Simulation summary

TlTaS₃ (Pnma) was studied in r²SCAN+rVV10, where its volume of the conventional unit cell (Z = 4) equals 459.6 Å³. Within r²SCAN, MgRuIrGa (F-43m) is found to have a volume of the conventional unit cell (Z = 4) of 224.7 Å³.